Computed values

## molybdenum triboride (#166)
r²SCAN with the coupling to phonons results
Sommerfeld coefficient γ in r2SCAN, with any correction for spin-orbit coupling: 1.33 mJ/(mol K²)

## Sc3SnN2 (P63/mmc)
Eliashberg theory (on r²SCAN's linear response, with PBEsol's spin-orbit correction) results
Sommerfeld coefficient γ in r2SCAN, with any correction for spin-orbit coupling: 3.55 mJ/(mol K²)
superconducting temperature by anisotropic Eliashberg theory in r2SCAN, with any correction for spin-orbit coupling: 0.0 K
electron-phonon coupling λ: 0.17
superconducting temperature by isotropic Eliashberg theory: 0.0 K
product of λ and the phonons' mean square energy in r2SCAN, with any correction for spin-orbit coupling: 245 meV²
logarithmic mean energy of the phonons that couple in r2SCAN, with any correction for spin-orbit coupling: 27.9 meV